Calculated properties

[HSE] InGaZnO4 (P2/m), complex of tungsten at the indium position and hafnium at the indium position, ordered mixed crystal: (3+/2+) CTL above the VBM = 2.38 eV, (3+/2+) CTL below the CBM = 0.60 eV
[HSE] ZnBeTe2 (Pmn2_1), aluminum at the beryllium position: (+/-) CTL above the VBM = 2.25 eV, (+/-) CTL below the CBM = 0.37 eV
[r²SCAN+rVV10 with HSE06 band edges] anorpiment (As2S3) (P-1), S on As's site, site 2i at 0.19 0.83 0.16: (0/-) CTL above the VBM = 1.18 eV, (0/-) CTL below the CBM = 1.46 eV
[r²SCAN with HSE06 band edges] BeCdGe2P4 (I-4), interstitial H: (+/-) CTL above the VBM = 1.13 eV, (+/-) CTL below the CBM = 0.59 eV
[r²SCAN] zinc-blende Si0.5Ge0.5, complex of the oxygen interstitial and the germanium vacancy, ordered mixed crystal (remark: the host may rearrange around v_Ge–O_i(-1); v_Ge–O_i can rearrange into a lower defect): (0/-) CTL above the VBM = 0.41 eV
[r²SCAN with HSE06 band edges] Al6Ge5 (R-3c), gallium at the germanium position, atomic position 18e: 0.35, 0, 0.25: (0/-) CTL above the VBM = 0.00 eV, (0/-) CTL below the CBM = 0.82 eV
[r²SCAN with HSE06 band edges] Zr3O3N2 (Cm), interstitial H: (+/-) CTL above the VBM = 2.83 eV, (+/-) CTL below the CBM = 1.05 eV
[HSE] Ba4TiSb4 (P4_2/nmc), tin at the antimony position: (+/0) CTL above the VBM = 0.21 eV, (+/0) CTL below the CBM = 0.87 eV, (0/-) CTL above the VBM = 0.72 eV, (0/-) CTL below the CBM = 0.36 eV
[DD-RSH-CAM] pyrope garnet Mg3Al2Si3O12, antisite aluminum on the silicon sublattice (remark: further charges may be stable): (0/-) CTL above the VBM = 2.50 eV, (0/-) CTL below the CBM = 6.74 eV
[HSE] V2O3(SeO4)2 (C2/c), cobalt at the vanadium position: (+/-) CTL above the VBM = 2.26 eV, (+/-) CTL below the CBM = 1.47 eV
[r²SCAN with HSE06 band edges] sulvanite-type Cu3TaS4 (P-43m), Tb on Cu's site (remark: 4f levels left out): (2+/+) CTL above the VBM = 1.20 eV, (2+/+) CTL below the CBM = 1.72 eV, (+/0) CTL above the VBM = 2.05 eV, (+/0) CTL below the CBM = 0.87 eV, (0/-) CTL above the VBM = 2.72 eV, (0/-) CTL below the CBM = 0.20 eV
[HSE] Tm4O4(BO3)Cl (P21/c), Zr on Tm's site, site 4e at 0.07 0.62 0.41 (remark: 4f levels left out): (2-/3-) CTL above the VBM = 6.20 eV, (2-/3-) CTL below the CBM = 0.33 eV
[r²SCAN] monoclinic HfO2 (P21/c), C on O's site next to Lu on Hf's site (remark: the host may rearrange around C_O–Lu_Hf(+5); C_O–Lu_Hf(+5) may not be converged): (5+/3+) CTL above the VBM = 1.46 eV
[r²SCAN with HSE06 band edges] Y3O4Br (Cmcm), bromine vacancy: (+/0) CTL above the VBM = 4.16 eV, (+/0) CTL below the CBM = 1.61 eV, (0/-) CTL above the VBM = 4.90 eV, (0/-) CTL below the CBM = 0.88 eV
[r²SCAN+rVV10 with HSE06 band edges] ordered Sb2Se0.75S2.25 (P-1), fluorine at the selenium position, atomic position 2i: 0.27, 0.3, 0.29: (+/-) CTL above the VBM = 1.27 eV, (+/-) CTL below the CBM = 0.41 eV
[DD-RSH-CAM] Zn3BeSe4 (I-42m), antisite zinc on the selenium sublattice: (-/2-) CTL above the VBM = 3.51 eV, (-/2-) CTL below the CBM = 0.09 eV